When t-Na3SbS4 is calculated with vdW-DF3-opt2, the unit cell volume (16 atoms) is 363.5 Å³.
We ran DFT-PBE on zinc blende FeN in No. 216 and found that its unit cell volume is 75.88 Å³, its number of formula units Z is 4 and its volume per atom is 9.484 Å³.
When Sr2InVO6 in No. 225 is calculated with DFT-PBEsol, the unit cell volume is 502.4 Å³ and the number of atoms in the cell is 40.
When Yb2O2S in No. 164 is calculated with DFT-r2SCAN, the unit cell volume is 77.85 Å³ and the number of atoms in the cell is 5.
We ran DFT-PBEsol on AgPbRu2O7 in No. 74 and found that its unit cell volume (Z = 4) is 520.1 Å³.
When Mg3ZrTi2N6 in C2/m is calculated with r²SCAN-L, the unit cell volume (24 atoms) is 247.5 Å³ and the volume per atom is 10.31 Å³.
When Li6Mg2ZnSi3Te12 in I-4 is calculated with DFT-r2SCAN, the unit cell volume (Z = 2) is 1457 Å³ and the volume per atom is 30.36 Å³.
We ran Stillinger-Weber (force field) on Hg5S3Se2 in Cm and found that its unit cell volume (20 atoms) is 525.5 Å³.
When Mn3Al4Ge2 in No. 71 is calculated with DFT-r2SCAN, the unit cell volume is 254.9 Å³ and the number of formula units Z is 2.
When KBS2 in No. 160 is calculated with PET-OMat-S (machine-learned potential), the unit cell volume (hexagonal axes, Z = 3) is 245.1 Å³.
We ran DFT-PBEsol on CaCrOSe in No. 31 and found that its unit cell volume is 142.7 Å³ and its number of formula units Z is 2.
We ran DFT-PBE on B20 RuGe in No. 198 and found that its unit cell volume (8 atoms) is 117.1 Å³.
We ran MACE-MPA-0 (machine-learned potential) on Ni2Sn in No. 194 and found that its unit cell volume is 83.82 Å³ and its number of formula units Z is 2.
When LiMg6InO8 in No. 123 is calculated with DFT-r2SCAN, the unit cell volume (16 atoms) is 153.9 Å³.
When Al5GaP5As in Pmm2 is calculated with GFN1-xTB (tight binding), the unit cell volume is 259.1 Å³ and the number of formula units Z is 1.
We ran r²SCAN+U on KSbO3-type Bi3Mn3O11 and found that its unit cell volume is 756.2 Å³ and its number of formula units Z is 4.